{"compound": "ScSi2", "space_group": "Cmcm", "method": "r²SCAN", "unit cell volume [Å³]": 202.7, "number of atoms in the cell": 12}
{"compound": "Mo4RhPt3", "space_group": "No. 38", "method": "OFR2", "unit cell volume (Z = 2) [Å³]": 236.7}
{"compound": "Cs2SiOS2", "space_group": "P-1", "method": "r²SCAN+rVV10", "unit cell volume [Å³]": 358.8, "number of formula units Z": 2, "volume per atom [Å³]": 29.90}
{"compound": "Hf2TiAlC4", "space_group": "No. 47", "method": "PET-OMAD-S (machine-learned potential)", "unit cell volume (Z = 1) [Å³]": 89.80}